Ti2IrPdCu2In2 (P-4m2); r²SCAN; N_3d(EF) of Ti in states/(eV·Ti atom) 1.33; N_5d(EF) of Ir in states/(eV·Ir atom) 0.43; N_4d(EF) of Pd in states/(eV·Pd atom) 0.12; N_3d(EF) of Cu in states/(eV·Cu atom) 0.21; N_5s(EF) of In in states/(eV·In atom) 0.021; N_5p(EF) of In in states/(eV·In atom) 0.29
Ag2ZnAl3 (P4/mmm); r²SCAN; N_4d(EF) of Ag in states/(eV·Ag atom) 0.063; N_3d(EF) of Zn in states/(eV·Zn atom) 0.016; N_3p(EF) of Al in states/(eV·Al atom) 0.28
Au7Ga (Fm-3m); r²SCAN; N_5d(EF) of Au in states/(eV·Au atom) 0.11; N_4s(EF) of Ga in states/(eV·Ga atom) 0.15; N_4p(EF) of Ga in states/(eV·Ga atom) 0.49
ThRuAsN (P4/nmm); r²SCAN; N_6d(EF) of Th in states/(eV·Th atom) 0.053; N_5f(EF) of Th in states/(eV·Th atom) 0.033; N_4d(EF) of Ru in states/(eV·Ru atom) 0.65; N_4s(EF) of As in states/(eV·As atom) 0.016; N_4p(EF) of As in states/(eV·As atom) 0.14; N_2p(EF) of N in states/(eV·N atom) 0.032
Sr2Ir3AuSb4 (P-4m2); r²SCAN; N_4d(EF) of Sr in states/(eV·Sr atom) 0.34; N_5d(EF) of Ir in states/(eV·Ir atom) 0.58; N_5d(EF) of Au in states/(eV·Au atom) 0.13; N_5s(EF) of Sb in states/(eV·Sb atom) 0.035; N_5p(EF) of Sb in states/(eV·Sb atom) 0.35
Ba2ZnPtO6 (Fm-3m); r²SCAN; N_5d(EF) of Ba in states/(eV·Ba atom) 0.070; N_3d(EF) of Zn in states/(eV·Zn atom) 0.014; N_5d(EF) of Pt in states/(eV·Pt atom) 0.96; N_2p(EF) of O in states/(eV·O atom) 0.31
Y7Sn3C2 (I4/mmm); r²SCAN; N_4d(EF) of Y in states/(eV·Y atom) 0.56; N_5s(EF) of Sn in states/(eV·Sn atom) 0.008; N_5p(EF) of Sn in states/(eV·Sn atom) 0.080; N_2p(EF) of C in states/(eV·C atom) 0.041
Pu2H2TeSe (P-3m1); r²SCAN; N_6d(EF) of Pu in states/(eV·Pu atom) 0.053; N_5f(EF) of Pu in states/(eV·Pu atom) 0.92; N_1s(EF) of H in states/(eV·H atom) 0.005; N_5s(EF) of Te in states/(eV·Te atom) 0.002; N_5p(EF) of Te in states/(eV·Te atom) 0.079; N_4p(EF) of Se in states/(eV·Se atom) 0.043